First-principles data

Calculations on electrons in Bi₃O₄F (R3̄m) with r2SCAN + spin-orbit coupling yield an absolute Seebeck coefficient S(T = 600 K) at doping level N = 1e+18 cm⁻³ of -736 μV/K, an absolute Seebeck coefficient S(T = 600 K) at doping level N = 1e+19 cm⁻³ of -537 μV/K, an absolute Seebeck coefficient S(T = 600 K) at doping level N = 1e+20 cm⁻³ of -340 μV/K and an absolute Seebeck coefficient S(T = 600 K) at doping level N = 1e+21 cm⁻³ of -150 μV/K.
With HSE06 hybrid DFT, we obtain for Ir₆MoZr (P4/mmm) a density of electronic states g(E) within roughly 0.2 eV on either side of the Fermi level of 0.258 states/eV per atom.
With r2SCAN+rVV10, we obtain for Pm3̄m YAg(110) on top of I4₁md niobium arsenide (001) a minimum interfacial distance of 2.79 Å.
Calculations on MnCs₃O₄ (Imm2) with r2SCAN+U yield an electron DOS effective mass of 8.9 m_0, a conduction band effective density of states Nc at 300 K of 6.7e+20 cm⁻³, a gap to the next-higher conduction band in the same spin channel of 0.02 eV, an E_CBM(opposite spin) − E_CBM of 0.58 eV, an effective mass of holes of 10 m_0 and a mh* (DOS) of 10 m_0.